DFT results

Crystal  Space group  System  Theory  Result
monoclinic Ag2Au3  C2/m, monoclinic  +2.4% (001) biaxial strain, out-of-plane dimension fixed  r2SCAN meta-GGA  nearest-neighbor distance averaged over all atoms 2.921 Å; smallest first-neighbour distance of silver 2.939 Å; longest center-to-vertex distance in the Ag coordination polyhedron 2.981 Å
CoCu3Ni  -  (11-20)-oriented slab, roughly 7 Å in thickness, outermost Co sites occupied by Ru  GGA-PBEsol  nearest-neighbor distance averaged over all atoms 2.402 Å; thickness between the outermost atoms 6.214 Å; nearest-neighbour separation between a substitutional atom and the host film 2.356 Å
hexagonal CaGaNi2 (10-10) surface  P63/mmc, hexagonal  d_slab = 10.6 Å  r2SCAN meta-GGA  nearest-neighbor distance averaged over all atoms 2.463 Å; distance between the top and bottom atomic planes of the slab 9.155 Å; shortest interatomic distance 2.318 Å
TaVPt6  Cmmm  +2.4% biaxial strain in the (001) plane, other dimensions held  r2SCAN meta-GGA  nearest-neighbor distance averaged over all atoms 2.754 Å; smallest first-neighbour distance of platinum 2.746 Å; longest center-to-vertex distance in the Pt coordination polyhedron 2.845 Å
rhombohedral MgPbSe2 (11-20) surface  R3m, rhombohedral  d_slab = 10.0 Å  HSE06 hybrid DFT  nearest-neighbor distance averaged over all atoms 2.663 Å; distance between the top and bottom atomic planes of the slab 9.900 Å; shortest interatomic distance 2.533 Å
rhombohedral Cd2Ga3InO8  R-3m, rhombohedral  in the Zn2InGa3O8 lattice  r2SCAN meta-GGA  nearest-neighbor distance averaged over all atoms 1.981 Å; mean bond length between the Cd site and its 4 nearest neighbours 2.079 Å
tetragonal CaPbSe2  P4/mmm, tetragonal  in the SrPbSe2 lattice  r2SCAN meta-GGA  nearest-neighbor distance averaged over all atoms 3.109 Å; mean bond length between the Ca site and its 6 nearest neighbours 3.112 Å
rhombohedral P  R-3m, rhombohedral  uniaxial strain ∥ [0001]: +2.4%, transverse dimensions constant  HSE06+D3  nearest-neighbor distance averaged over all atoms 2.177 Å; smallest first-neighbour distance of phosphorus 2.177 Å; longest center-to-vertex distance in the P coordination polyhedron 2.178 Å
tetragonal CsLaO6Sn2  P4/mmm, tetragonal  uniaxial strain ∥ [001]: -1.5%, transverse dimensions constant  r2SCAN meta-GGA  nearest-neighbor distance averaged over all atoms 2.203 Å; smallest first-neighbour distance of tin 2.020 Å; longest center-to-vertex distance in the Sn coordination polyhedron 2.084 Å
PtPd3P  C2/m  +2% biaxial strain in the (001) plane, other dimensions held  r2SCAN meta-GGA  nearest-neighbor distance averaged over all atoms 2.383 Å; smallest first-neighbour distance of platinum 2.381 Å; longest center-to-vertex distance in the Pt coordination polyhedron 2.438 Å
rhombohedral CoNiSi2W2  R-3m, rhombohedral  in the Ta2CoNiSi2 lattice  r2SCAN meta-GGA  nearest-neighbor distance averaged over all atoms 2.427 Å; mean bond length between the W site and its 10 nearest neighbours 2.705 Å
tetragonal GaZn2Zr  I4/mmm, tetragonal  in the ZrAu2Ga lattice  r2SCAN meta-GGA  nearest-neighbor distance averaged over all atoms 2.915 Å; mean bond length between the Zn site and its 12 nearest neighbours 2.955 Å
Ti3Co3RuAl  C2221  +4.5% shear strain between [100] and [010]  GGA-PBEsol  nearest-neighbor distance averaged over all atoms 2.480 Å; smallest first-neighbour distance of cobalt 2.447 Å; longest center-to-vertex distance in the Co coordination polyhedron 3.005 Å
orthorhombic CuSc2Se (110) surface  Cmcm, orthorhombic  d_slab = 10.8 Å  r2SCAN meta-GGA  nearest-neighbor distance averaged over all atoms 2.632 Å; distance between the top and bottom atomic planes of the slab 9.986 Å; shortest interatomic distance 2.551 Å
monoclinic Rb2Se5Si2 (100) surface  C2/c, monoclinic  d_slab = 7.9 Å  GGA-PBEsol  nearest-neighbor distance averaged over all atoms 2.478 Å; distance between the top and bottom atomic planes of the slab 5.516 Å; shortest interatomic distance 2.179 Å
rhombohedral BaP2Ti  R-3m, rhombohedral  in the BaHfP2 lattice  r2SCAN meta-GGA  nearest-neighbor distance averaged over all atoms 2.790 Å; mean bond length between the Ti site and its 6 nearest neighbours 2.639 Å